Simulation summary

BaSrCdAsP (Cmc21) was studied in r2SCAN+rVV10, where its elastic tensor component C44 equals 23.0 GPa, its elastic tensor component C55 equals 34.1 GPa and its elastic tensor component C66 equals 39.4 GPa.
Co₁₁PbSi₄ (Pm3̄m) was studied in DFT-LDA, where its magnetization M equals 0.61 μ_B/atom.
Li₂CuP (P6₃/mmc) was studied in HSE06 hybrid DFT, where its ΔH_f equals -0.65 eV per atom.
Zr₄C₂P (Cmcm) was studied in r2SCAN meta-GGA, where its V_zz at the C nucleus equals -0.61 ×10²¹ V/m², its EFG asymmetry parameter η at the C site equals 0.42, its V_zz at the P nucleus equals -3.32 ×10²¹ V/m² and its EFG asymmetry parameter η at the P site equals 0.98.
TlInCd₂F₄Cl₂ (I4mm) (at a pressure of 1 GPa) was studied in DFT-LDA, where its calculated band gap equals 0.96 eV.
Within HSE06 hybrid DFT, Y₂Te₃ (P2₁/m) is found to have a calculated band gap of 1.38 eV.
Within HSE06 hybrid DFT, the complex formed by C substituting for O and N substituting for O in monoclinic HfO₂ (P2₁/c) (remark: a level of C_O–N_O may be missing) is found to have a total magnetic moment in charge state +3 of 0 μ_B, a total magnetic moment in charge state +2 of 1 μ_B, a total magnetic moment in charge state +1 of 0 μ_B and a total magnetic moment in charge state -3 of 0 μ_B.
Within r2SCAN meta-GGA, Ba₂InF₈ (P1̄) is found to have a ⟨V_Bader⟩(Ba) of 23.5 Å3, a ⟨V_Bader⟩(In) of 11.1 Å3 and a ⟨V_Bader⟩(F) of 14.5 Å3.
Within DFT (PBEsol), CsLu₇S₁₁ (Cmce) is found to have a ΔH_f of -2.03 eV per atom.
Zn₁₅Ge₁₆BiP₃₂ (I4̄) was studied in r2SCAN meta-GGA, where its magnetization M equals 0.00 μ_B/atom.
β-MoSi₂ (P6₂22) (shear strain of +3.6% between the [11̄00] and [0001] directions) was studied in PET-OMAD-S (machine-learned potential), where its E_strained − E_unstrained equals 6.688 meV per atom and its τ_shear equals 4.529 GPa.
W substituting for Hf in HfZrCTe (P3̄m1) (1 of 8 replaced) was studied in HSE06 hybrid DFT, where its substitutional energy equals 2.97 eV.
Within r2SCAN meta-GGA, Cl substituting for N in amorphous SiNO (atomic ratio Si:N:O = 40:40:20) (site-averaged, E_F at the VBM, chemical potentials referenced to molecular Cl₂ and N₂) (remark: the same calculation in HSE06 failed its lab check in oxides; a learned potential made the glass; a lower structure may be missing) is found to have a formation energy for q = +2 of 0.90 eV, a formation energy for q = +1 of 2.30 eV and a formation energy for q = 0 of 3.53 eV.
Within r2SCAN meta-GGA, Sc₄Rh₇Ge₆ (Im3̄m) is found to have an unscreened free-carrier plasma energy ħω_p of 2.87 eV, a first (lowest) plasmon energy of 17.36 eV, a solar energy absorption of an opaque layer of 48 %, a T_vis of a 10 nm film of 19 % and a mean ε2 over 800–2500 nm (interband only, no Drude term) of 18.
Within HSE06 hybrid DFT, Ag₂CoSiTe₄ (I4̄) (remark: not the ground state) is found to have a calculated density of 5.669 g cm⁻³, an average distance from each atom to its closest neighbor of 2.610 Å, a lattice parameter a of 6.316 Å, a cell parameter along the c axis of 11.94 Å and a mean distance between the cobalt site and the 4 closest atoms of 2.628 Å.
AgZn₂Cl₅ (Cmcm) was studied in r2SCAN+rVV10 shifted to the HSE06 gap, where its absorption threshold for vertical transitions at α = 1 μm⁻¹ equals 4.72 eV, its calculated absorption threshold measured from the band-gap energy equals 0.20 eV, its absorption threshold for vertical transitions at α = 10 μm⁻¹ equals 5.87 eV, its direct optical absorption coefficient α at λ = 589 nm equals 0.00 per μm and its ideal solar cell efficiency η (thickness L = 0.5 μm, direct absorption) equals 0.0 %.
BaSc₂Pd₉ (R3̄m) was studied in r2SCAN meta-GGA, where its plasma energy equals 2.88 eV, its RMS Fermi velocity equals 2.83 ×10⁵ m/s, its bulk resistivity × electron mean free path equals 18.9 ×10⁻¹⁶ Ω m², its smallest principal plasma frequency equals 2.07 eV, its maximum Drude plasma frequency equals 3.21 eV and its resistivity–mean free path product along the best axis equals 15.9 ×10⁻¹⁶ Ω m².
Within r2SCAN meta-GGA, Sr2YReO6 (P21/c) is found to have a largest local spin moment inside an integration sphere of 0.92 μ_B and a ΔE (lowest non-altermagnetic order minus lowest altermagnetic order) of -39 meV per magnetic atom.
Na₂IrF₆ (P4₂/mnm) was studied in r2SCAN meta-GGA, where its effective mass of conduction electrons within the a–b plane equals 42 m0 and its electron effective mass m_e* along the c direction equals 27 m0.
Within r2SCAN+rVV10, gamma-GeSe (P6₃mc) (evaluated at temperature T = 600 K) is found to have a lattice contribution to the thermal conductivity of 2.6 W/(m K), a k_L (no isotope scattering) of 2.6 W/(m K), a lattice thermal conductivity at a grain size of 100 nm of 2.1 W/(m K), a thermal diffusivity due to phonons of 1.5 mm²/s, a ρc_v of 1.73 MJ/(m³ K) and a heat-capacity-weighted anharmonic linewidth-to-frequency ratio in percent of 3.4.
Within HSE06 hybrid DFT, manganochromite (MnCr₂O₄) is found to have a wavenumber of the most intense infrared band (HSE06) of 464 cm-1, an IR intensity of the strongest mode (HSE06) of 2813 km/mol per formula unit, a total IR intensity per unit volume (HSE06) of 62.02 km/mol per Å³, a fraction of the total IR intensity in the strongest line (HSE06) of 61 % and a maximum phonon frequency ω_max at Γ (HSE06, no NAC) of 693 cm-1.
Within HSE06 hybrid DFT, Al substituting for Pt (next to 8 Cu and 4 Pt) in Pt₅PdCu₆ (P2/m) (1 of 10 replaced) (remark: doubtful: it includes the strain energy of another functional's geometry) is found to have a substitutional energy of -2.08 eV.
Within r2SCAN meta-GGA, Sc₆Sb₃As₂Se (C2/m) is found to have a ρ × λ (worst axis) of 35.8 ×10⁻¹⁶ Ω m².
Within HSE06 hybrid DFT, Be₄ZrTi (Immm) ((001)-plane biaxial strain: +0.5%) is found to have a lowest optical-branch frequency at the BZ center (negative for an imaginary mode) of 104.1 cm-1.